Simulation summary

SrBi2O4 [No. 12], O-site F (F_O), 4i, frac. coords. 0.33 0 0.58, growth conditions minimizing the defect's E_form / r²SCAN+rVV10 with HSE06 band edges / formation energy at the VBM for charge state +1 -1.79 eV / formation energy at the VBM for charge state 0 1.46 eV / formation energy at the VBM for charge state -1 4.50 eV
TlCd(NO2)3 [No. 146], Cd vacancy (V_Cd), Δμ from equilibrium with the host's decomposition products / r²SCAN with HSE06 band edges (remark: further charges may be stable) / formation energy at the VBM for charge state -1 3.48 eV / formation energy at the VBM for charge state -2 5.50 eV
K3MnCrO8 [No. 160], O vacancy (V_O), 9b position, fractional coordinates 0.18, 0.82, 0.3, equilibrated with the material's decomposition products / r²SCAN with HSE06 band edges (remark: further charges may be stable) / formation energy at the VBM for charge state +1 -0.48 eV
Mg3BN3 [No. 194], N-on-B antisite (N_B), at the chemical potential limit most favorable to the defect / r²SCAN with HSE06 band edges / formation energy at the VBM for charge state +2 2.81 eV / formation energy at the VBM for charge state +1 3.25 eV / formation energy at the VBM for charge state 0 3.78 eV / formation energy at the VBM for charge state -1 6.12 eV